Compound & Space group & Case & Method & Remark & Net spin moment of the cell [μB] & Largest spin moment on one atom [μB] \\
\hline
kesterite copper zinc germanium sulfide & I-4 & Pd-for-Zn substitution, 1 out of 5 & DFT-PBEsol & doubtful & 0.275 & 0.073 \\